DFT results

According to r²SCAN, Sc3S2 [R-3m] has a bulk modulus of 87 GPa.